Calculated properties

We ran r2SCAN+rVV10, against HSE06's band edges on a B_C center in monoclinic C2F4 (space group #14) and found that its classical capture barrier height in the configuration coordinate diagram is 5.20 eV and its acceptor PL peak energy is 3.73 eV.